DFT results

| compound | space group | functional | calculated smallest direct gap [eV] |
|---|---|---|---|
| Al2BiLaO6 | #146 | WC | 3.434 |